Simulation summary

At the r2SCAN level, CuCd(SeO₃)₂ in P2₁/c, monoclinic shows a conduction-band effective mass of 50.00 m_0. At the r2SCAN level, Y₃Mg₄Ni₄ in Immm, orthorhombic shows an intraband plasma frequency of 3.39 eV, a v_F,rms of 3.63 ×10⁵ m/s, a product of electrical resistivity ρ and carrier mean free path λ of 16.5 ×10⁻¹⁶ Ω m², a min. plasma freq. of 2.68 eV, a maximum plasma frequency of 3.98 eV and a figure of merit ρλ along the optimal transport axis of 12.4 ×10⁻¹⁶ Ω m². At the r2SCAN with HSE06 band edges level, interstitial Ni in wurtzite AlN in P63mc shows a PL FWHM (300 K, electron capture, initial charge +1) of 0.61 eV. At the MS0 level, LaRh2O6 in P-31m (+2.4% biaxial strain in the (10-10) plane) shows a net magnetization of 0.33 μB/atom. According to r2SCAN, ZrAu₅Zn₄ in P4/mmm, tetragonal has a net magnetization of 0.00 μB/atom. According to r2SCAN, LaZn₂ in P6₃/mmc, hexagonal has a La 5d orbital occupancy per atom of 2.9, a mean energy of the filled lanthanum 5d states measured from the Fermi level of -1.91 eV, a La 4f orbital occupancy per atom of 0.2, a mean energy of the filled lanthanum 4f states measured from the Fermi level of -1.04 eV, a Zn 3d orbital occupancy per atom of 9.9 and a mean energy of the filled zinc 3d states measured from the Fermi level of -7.30 eV. At the r2SCAN level, Ba₂La₂Si₄O₁₃ in P-1, triclinic shows an elastic constant C11 of 189 GPa, an elastic constant C12 of 61.7 GPa, an elastic constant C13 of 65.3 GPa, an elastic constant C22 of 131 GPa, an elastic constant C23 of 80.2 GPa and an elastic constant C33 of 120 GPa. At the r2SCAN level, NiPd₃Si₄ in P2₁/m, monoclinic (at T = 600 K) shows a median free path of the heat carriers of 18 nm, a median heat-carrier speed of 2.9 km s⁻¹ and a median relaxation time of heat-carrying phonons of 5.5 ps. According to r2SCAN, Ca2MgS3 in P-3m1 has an electron polaron coupling constant α of 1.59, an electron polaron binding energy E_p of 73 meV, an electron polaron effective mass of 0.63 m_0, a hole Fröhlich coupling constant of 1.91, a hole polaron binding energy of 88 meV and an effective mass of the hole polaron of 1.0 m_0. At the HSE06 level, a Rh atom occupying a Sn lattice site (Rh_Sn) in L12 Pd₃Sn in Pm-3m, cubic (substitution level 1/8) shows a calculated ε(lowest unoccupied) − ε(highest occupied) of 0.000 eV. According to r2SCAN+rVV10, Ba₂NiSb₂ in C2/m, monoclinic has an average volume per atom of 32.2 Å^3/atom. At the r2SCAN+rVV10 with HSE06 band edges level, a Cd monovacancy (V_Cd) in Hg₂Cd₂ZnSe₅ in I-4m2, tetragonal (remark: further charges may be stable) shows a zero-phonon line (ZPL) for hole capture at q = +1 of 0.47 eV and a classical activation energy for non-radiative capture of a hole by the defect with charge +1 of 0.01 eV.